Calculated properties

r2SCAN+rVV10 gives C18H15NO4 (space group No. 2) a hole effective mass at 4° from the b axis of 3.9 m_e and a m* of holes at 6° from the a-axis of 10 m_e.

HSE06 predicts that CaUSi2O7 (space group No. 5) has a max abs(m) in U atomic spheres of 1.69 μB.

r2SCAN predicts that NbIr3Al2 (space group No. 123) has a volume-specific absorption cross-section σ_abs/V of a small sphere in H₂O (400–700 nm) of 11 μm²/μm³ and a volume-specific absorption cross-section σ_abs/V of a small sphere in H₂O (700–1350 nm) of 8.4 μm²/μm³.

r2SCAN predicts that Zn2SnO4 (space group No. 65) has a mean Bader atomic volume of zinc of 10.4 Å³, a mean Bader atomic volume of tin of 10.1 Å³ and a mean Bader atomic volume of oxygen of 12.7 Å³.

r2SCAN+rVV10 predicts that BaSrGaGeN (space group No. 11) has a root-mean-square displacement of barium atoms along a at 298 K of 0.090 Å, an RMS atomic displacement (Ba, b axis, 298 K) of 0.101 Å, a 298 K rms displacement ⟨u_c²⟩^(1/2) of barium atoms of 0.098 Å, a root-mean-square displacement of strontium atoms along a at 298 K of 0.110 Å, an RMS atomic displacement (Sr, b axis, 298 K) of 0.100 Å and a 298 K rms displacement ⟨u_c²⟩^(1/2) of strontium atoms of 0.095 Å.

r2SCAN predicts that Ca3Ni3In (space group No. 63) has an average Bader charge of Ca of 1.29 e, an average Bader charge of Ni of -1.11 e and an average Bader charge of In of -0.54 e.

HSE06 gives interstitial Ca in amorphous Si2N2O (remark: this method missed its lab check in oxides; a learned potential made the glass; only 2 of 6 sites gave a value) a standard deviation over sites of the vertical charge transition level above the VBM, charge +2 to +1 of 0.07 eV.

r2SCAN+U+rVV10 gives Na6Mn3Br14 (space group No. 143) an E_VBM − E_VBM(opposite spin) of 0.18 eV and a fully spin-polarised energy range at the bottom of the conduction band of 2.27 eV.

r2SCAN predicts that Mg2AuZn (space group P21/m) (remark: metallic, and in good metals electrons carry most of the heat) has a bulk-to-shear modulus ratio of 2.02, a longitudinal acoustic velocity of 3.89 km s⁻¹, a speed of sound (transverse waves) of 2.12 km s⁻¹, an average speed of sound of 2.37 km s⁻¹, a Debye temperature θ_D of 269 K and a lower limit of lattice thermal conductivity of 0.66 W/(m K).

r2SCAN+U+rVV10 shifted to the HSE06 gap gives V3TeI4Br3 (space group P1) a refractive index for 589 nm light polarised at an angle of 52° to the a-axis of 2.21, a n (λ = 589 nm, E at 49° to b) of 2.70 and a 589 nm refractive index for polarization 38° off the c-axis of 3.15.

HSE06 + spin-orbit coupling predicts that electrons in Cd3Te2Se (space group Cc) has a maximum power factor per unit relaxation time (PF/τ) at 300 K of 1.2 ×10¹⁰ W/(m K² s), a maximum power factor per unit relaxation time (PF/τ) at 600 K of 3.4 ×10¹⁰ W/(m K² s) and a maximum power factor per unit relaxation time (PF/τ) at 900 K of 6.1 ×10¹⁰ W/(m K² s).

r2SCAN predicts that GaCr5S8 (space group No. 8) has a distance to the convex hull of 65 meV per atom, an E_coh of 4.08 eV/atom and a mass density of 3.80 g cm⁻³.

r2SCAN gives La8AgAu2 (space group No. 12) a shortest La–Au bond length of 2.97 Å and a shortest La–Ag bond length of 3.20 Å.

PBEsol+DMFT predicts that FeCoPtNi5 (space group P4/mmm) has a maximum dynamically screened moment of a d shell in the paramagnetic state of 2.512 μB and a largest instantaneous d-electron local moment of 2.741 μB.

r2SCAN+rVV10 gives Sc_Ti in TiCoPtAl (space group No. 160) (1 out of 8) (remark: doubtful) a total spin magnetic moment of the cell of 0.132 μB and a largest on-site spin moment of 1.658 μB.

r2SCAN gives YbPt (space group No. 62) an Im ε_inter at ħω = 3 eV of 12 and an Im ε_inter at ħω = 5 eV of 6.9.

r2SCAN+rVV10 gives BiSn3Se6 (space group No. 11) a D(E_F) of 0.17 per eV per atom.

r2SCAN gives FeSi (space group No. 14) a largest atomic magnetic moment of 1.49 μB, a spontaneous magnetization of 0.00 T, a magnitude of the spin polarisation P at the Fermi energy of 0.00 % and an energy of the lowest non-ferromagnetic order relative to the ferromagnetic state of -26 meV per magnetic atom. Experiment gives FeSi (phase not stated) a saturation moment per atom of 0.1 μB (5 K, disordered alloy, per Fe atom, magnetisation measurements).

r2SCAN+rVV10 with HSE06 band edges predicts that antifluorite Li2O (111) grown on SnSe (100) (Pnma) has a ΔE_v (Li2O relative to SnSe) of -0.440 eV and a ΔE_c (Li2O relative to SnSe) of 5.24 eV.

r2SCAN+rVV10 gives the (111) surface of Ga(NO2)(NO3)4 (space group C2) (remark: may be polar) a surface energy of 0.27 J m⁻².

LDA gives SrIn2As2 (space group No. 194) a calculated bandgap of 0.00 eV.

HSE06 gives K vacancy in KCdSb (space group P4/nmm) a (-/0) thermodynamic transition level above the valence band edge of 0.03 eV and a (-/0) thermodynamic transition level below the conduction band edge of 0.34 eV.

r2SCAN gives Ni8In2P (space group No. 123) a plasma frequency ω_p of 2.76 eV, a root-mean-square Fermi velocity of 2.62 ×10⁵ m/s, a ρ_0 × λ of 20.8 ×10⁻¹⁶ Ω m², a minimum plasma energy ħω_p of 2.30 eV, a maximum plasma frequency of 2.96 eV and a ρ × λ (best axis) of 19.0 ×10⁻¹⁶ Ω m².

r2SCAN+rVV10 gives Sr3Ag4Sb4 (space group No. 71) a reflectivity for light of wavelength 450 nm of 47 %, a reflectivity for light of wavelength 550 nm of 45 %, a reflectivity for light of wavelength 633 nm of 40 % and a reflectivity for light of wavelength 650 nm of 40 %.

r2SCAN+rVV10 with HSE06 band edges gives the orthorhombic Zr2Se (100)/cubic CaO (100) interface (remark: this method failed a lab check: a barrier's change between two metals on one substrate) a Schottky barrier to the conduction band of 2.14 eV and a Schottky barrier to the valence band of 3.17 eV.

r2SCAN gives Ca2SeS (space group No. 123) (at 300 kelvin) a frequency at which the normalised accumulated lattice thermal conductivity for 100 nm crystallites reaches 50% of 107 cm-1 and a frequency at which the normalised accumulated lattice thermal conductivity for 100 nm crystallites reaches 90% of 188 cm-1.

r2SCAN+rVV10 predicts that LiTlGa2Cl8 (space group No. 148) has a conduction-band effective mass of 1.40 m_e.

SCAN+rVV10 gives Cu3Au-type CrPt3 a density of states within about 0.4 eV of the Fermi energy of 0.992 states/eV per atom, a spin polarization P close to the Fermi level of 52.95 % and a largest on-site spin moment of 3.086 μB. Experiment gives it an ordered moment of 2.22 μB (for Cr, 300 K, ordered alloy).

r2SCAN gives Y4Al4O11 (space group No. 6) a distance to the convex hull of 81 meV per atom, an E_coh of 6.73 eV/atom and a mass density of 5.25 g cm⁻³.

r2SCAN+U gives Fe5O3F7 (space group P1) a distance to the convex hull of 36 meV per atom and a mass density of 4.44 g cm⁻³.

HSE06 gives N on O's site in Sr2GeO4 (space group Fddd) a (0/+) thermodynamic transition level above the valence band edge of 1.22 eV, a (0/+) thermodynamic transition level below the conduction band edge of 4.01 eV, a (-/0) thermodynamic transition level above the valence band edge of 2.95 eV and a (-/0) thermodynamic transition level below the conduction band edge of 2.28 eV.

vdW-DF-C09 gives MoFe3Si2 (space group P4/mmm) a density of states within about 0.2 eV of the Fermi energy of 0.568 states/eV per atom.